Simulation summary

formula & symmetry & case & theory & remark & result \\
\hline
Cu$_3$VTe$_3$S & #160 & interstitial hydrogen atom & r²SCAN with HSE06 band edges & - & ZPL energy for hole capture by the -1 charge state 0.62 eV; Franck–Condon shift for hole capture at charge -1 0.23 eV; average phonon energy for hole capture in charge state -1 88 meV; classical hole capture barrier from the configuration coordinate diagram (initial charge -1) 0.17 eV; PL band maximum ħω_max for radiative capture of a VBM hole in charge state -1 0.40 eV; PL band width W(300 K) for hole capture by the -1 state 0.34 eV \\
2H-molybdenum disulfide & #194 & indium substituting for molybdenum & DD-RSH-CAM & further charges may be stable & ZPL of the conduction-band-to-defect transition (initial charge state 0) 1.03 eV; Franck–Condon shift for electron capture at charge 0 0.04 eV; PL peak position for radiative electron capture by the 0 charge state 0.98 eV; luminescence band width at 300 K for capture of an electron by the defect with charge 0 0.11 eV \\
Ba2InTaO6 & Fm-3m & F on O's site & r²SCAN with HSE06 band edges & further charges may be stable & ZPL energy for hole capture by the 0 charge state 4.82 eV; Franck–Condon shift for hole capture at charge 0 1.04 eV; average phonon energy for hole capture in charge state 0 81 meV; lower bound on the Huang–Rhys factor S for hole capture in charge state 0 12.8; classical hole capture barrier from the configuration coordinate diagram (initial charge 0) 3.42 eV; PL band maximum ħω_max for radiative capture of a VBM hole in charge state 0 3.78 eV \\
lithium niobium oxide Li$_7$NbO$_6$ & #146 & titanium substituting for niobium & r²SCAN with HSE06 band edges & The perfect crystal gains by a distortion that a defect or a carrier set off in another calculation, so it is probably unstable at 0 K, and these numbers are for the undistorted form & ZPL of the conduction-band-to-defect transition (initial charge state 0) 3.63 eV; Franck–Condon shift for electron capture at charge 0 1.31 eV; mean phonon energy E$_{ph}$ for capture of an electron by the 0 charge state 68 meV; Huang–Rhys factor (lower bound) for electron capture in the 0 charge state 19.2; classical NMP barrier (e⁻ capture, initial charge state 0) 1.02 eV; PL peak position for radiative electron capture by the 0 charge state 2.31 eV \\